First-principles data

NiSiO$_{3}$ (nickel metasilicate) (C2/c) by r2SCAN+U -> ρ 4.17 g/cm3, energy above the lowest-energy combination of other phases 22 meV atom⁻¹
amorphous Sb24Ge21Si8Se47 by a learned potential -> mass density 4.666 g/cm3, number density 33.514 atoms/nm³, average CN 2.919
amorphous Ge28Te37Se35 by r2SCAN+rVV10 (remark: a learned potential made the glass) -> mass density 4.826 g/cm3, E 17.742 GPa, mean coordination number (MCN) 2.587, average nearest-neighbor bond length 2.522 angstrom, formation energy E$_{f}$ -0.069 eV/atom
AgCuIn4 (P4/mmm) by r2SCAN -> ρ 7.787 g/cm3, average nearest-neighbour interatomic distance 2.759 angstrom, unit-cell edge length a 4.513 angstrom, unit-cell edge length c 6.604 angstrom, mean distance between the indium site and the 9 closest atoms 3.007 angstrom
Mg$_{6}$Se$_{4}$TeS (Cm) by r2SCAN -> ρ 3.211 g/cm3, average nearest-neighbour interatomic distance 2.551 angstrom, unit-cell edge length a 21.95 angstrom, b-axis length 4.233 angstrom, unit-cell edge length c 7.332 angstrom, β angle of the conventional unit cell 109.4 deg
La$_{2}$MgIrO$_{6}$ (R$\bar{3}$) by r2SCAN -> ρ 7.95 g/cm3
Ni$_{4}$Si (I4/m) by r2SCAN -> ρ 8.39 g/cm3, energy above the lowest-energy combination of other phases 58 meV atom⁻¹, cohesion energy 4.93 eV/atom, DOS at the Fermi level 0.88 per eV per atom
K$_{2}$PtAu$_{3}$ (R$\bar{3}$m) by r2SCAN -> ρ 11.09 g/cm3, energy above the lowest-energy combination of other phases -2 meV atom⁻¹, cohesion energy 3.27 eV/atom, DOS at the Fermi level 0.24 per eV per atom